crystal  symmetry  case  functional  result
InTaO4(010)/Ta2O5(111)  -  -  r2SCAN+rVV10  interface separation energy 1.12 J/m^2; shortest distance across the interface 2.09 Å; interface dipole Δ -0.234 eV
Mn3SiC  Cmcm  j: 0.72, double counting: fixed, bands: r2scan, kelvin: 600  r2SCAN+DMFT at 600 K with J = 0.72 eV and a fixed double counting, paramagnetic  DMFT gap in the paramagnetic phase 0.0 eV; maximum persistent local moment μ_loc (one Cartesian component, paramagnetic DMFT) 1.63 μ_B; maximum DMFT instantaneous local moment √⟨m_z²⟩ 2.41 μ_B
CdTiGa2  P4/mmm  -  PBEsol+DMFT  largest screened d-shell local moment in the paramagnetic phase 0.152 μ_B; largest equal-time local magnetic moment of any d shell 1.679 μ_B; effective mass enhancement 1.150
La2Ir3CuGa4  P-4m2  -  r²SCAN  Fermi-level DOS including spin-orbit effects 0.66 per eV per atom